| crystal | space group | functional | result |
|---|---|---|---|
| double perovskite Ba$_{2}$NiWO$_{6}$ | - | harmonic phonons (r2SCAN+U, with PBE+U's Born charges) | mean phonon frequency by r2SCAN+U 313 cm⁻¹; top of the phonon spectrum by r2SCAN+U 814 cm⁻¹; zero-point energy by r2SCAN+U 58.1 meV per atom; harmonic heat capacity at 298 K by r2SCAN+U 201 J/(mol K) |
| LiCo$_{2}$AlO$_{4}$ | Pmn2$_{1}$ | harmonic phonons (r2SCAN+U, with PBEsol+U's Born charges) | mean phonon frequency by r2SCAN+U 394 cm⁻¹; top of the phonon spectrum by r2SCAN+U 825 cm⁻¹; zero-point energy by r2SCAN+U 73.3 meV per atom; harmonic heat capacity at 298 K by r2SCAN+U 145.6 J/(mol K); mean frequency of Li's vibrations by r2SCAN+U 410 cm⁻¹; root-mean-square displacement of Li along one axis at 298 K by r2SCAN+U 0.105 Å |
| TlMnF4·H2O | C2/c | harmonic phonons (r2SCAN+U, with PBEsol+U's Born charges) | mean phonon frequency by r2SCAN+U 577 cm⁻¹; top of the phonon spectrum by r2SCAN+U 3627 cm⁻¹; zero-point energy by r2SCAN+U 107.3 meV per atom; harmonic heat capacity at 298 K by r2SCAN+U 163.8 J/(mol K) |
| Li$_{7}$Cr$_{2}$O$_{6}$F$_{3}$ | P$\bar{1}$ | harmonic phonons (r2SCAN+U, with PBEsol+U's Born charges) | mean phonon frequency by r2SCAN+U 379 cm⁻¹; top of the phonon spectrum by r2SCAN+U 742 cm⁻¹; zero-point energy by r2SCAN+U 70.4 meV per atom; harmonic heat capacity at 298 K by r2SCAN+U 338 J/(mol K) |